Simulation summary

Compound	Space group	Method	Unit cell volume [Å³]	Number of atoms in the cell
AuInAl	P4/nmm, no. 129	DFT (r2SCAN)	123.7	6